Calculated properties

According to PBEsol, with the gap widened to HSE06's, TlYS2 in R-3m (carriers: electrons) has an ε∞ (scissor-corrected to the HSE06 gap) of 6.5 and a total (electronic + ionic) dielectric constant with the gap shifted to that of HSE06 of 27.7. According to PBEsol, with the gap widened to HSE06's, Sr2GeSe2S2 in Ama2 has an ε∞ (scissor-corrected to the HSE06 gap) of 5.1 and a total (electronic + ionic) dielectric constant with the gap shifted to that of HSE06 of 11.5.